First-principles data

r2SCAN+rVV10 run on tetragonal Cl2 Cs2 Np1 S2 [#139] finished: calculated energy band gap = 0.98 eV
AM05 run on Zr2Mn2GaGeC2 [P-6m2], 1 + 1 superlattice finished: calculated energy band gap = 0.00 eV
HSE06 hybrid DFT run on orthorhombic Pb4 Se5 Sr1 [#71], at the lattice parameters of SrSn4Se5 finished: calculated energy band gap = 1.23 eV
HSE03 run on tetragonal Ca1 In1 Mg1 Zn2 [#119] finished: calculated energy band gap = 0.00 eV
DFT (PBEsol) run on hexagonal Mg1 Pd2 Zr1 [#194] finished: calculated energy band gap = 0.00 eV
HSE06 hybrid DFT run on rhombohedral calcium zirconate (CaZrO3) [#148], (0001) facet, 10.1 Å thick film finished: calculated energy band gap = 4.53 eV
HSEsol run on tetragonal Hf1 P1 Sc1 [#129] finished: calculated energy band gap = 0.00 eV
TM run on orthorhombic Au2 Ga1 Ta1 [#65] finished: calculated energy band gap = 0.00 eV
HSE06 hybrid DFT run on NaBe4P3 [R-3m], on the lattice of NaBe4As3 finished: calculated energy band gap = 1.53 eV
HISS run on Mg2Cd3S5 [R-3m], (11-20) surface, 3.8 Å film finished: calculated energy band gap = 2.77 eV
TASK run on cubic Ge1 Li2 Zn1 [#216], structure from r2SCAN relaxation finished: calculated energy band gap = 0.88 eV
HSE06 hybrid DFT run on ZrTe [P-6m2], +1.5% uniaxial strain along [11-20] finished: calculated energy band gap = 0.00 eV
HSE06@PBE run on BN [F-43m] finished: calculated energy band gap = 5.86 eV [expt.: band gap = 6.0 eV (cubic (zincblende), indirect)]
OFR2 run on tetragonal Cr1 O4 Sc1 [#141], spin-restricted finished: calculated energy band gap = 0.00 eV
r2SCAN+rVV10 run on orthorhombic In1 Sc1 Se3 [#36] finished: calculated energy band gap = 1.47 eV
HSE06 hybrid DFT run on monoclinic F5 Li2 V1 [#15] finished: calculated energy band gap = 3.74 eV